[r2SCAN meta-GGA] CoAgBi6 (space group R-3): cell volume V (hexagonal axes, Z = 3) = 668.5 Å³
[r2SCAN meta-GGA] Nb2TaCN2 (space group Amm2): cell volume V (12 atoms) = 132.6 Å³
[HSE06 hybrid DFT] Nb2 O8 Sr3 (space group R-3m): cell volume V (hexagonal axes, Z = 3) = 615.0 Å³
[r²SCAN+D3(BJ)-ATM] C4H9NO2Se (space group P-1): cell volume V = 303.7 Å³, number of formula units Z = 2, volume per atom = 8.933 Å³
[r²SCAN+rVV10] Bi2 K1 (space group Cmcm): cell volume V (12 atoms) = 451.1 Å³
[DFT (PBEsol)] Ge1 Mg4 O12 Si2 Sn1 (space group P1): cell volume V = 238.3 Å³, number of formula units Z = 1
[r2SCAN meta-GGA] Hg1 O3 V1 (space group C2/m): cell volume V (20 atoms) = 309.8 Å³
[r2SCAN meta-GGA] Ni2 Te1 Y2 (space group P-6m2): cell volume V (5 atoms) = 111.1 Å³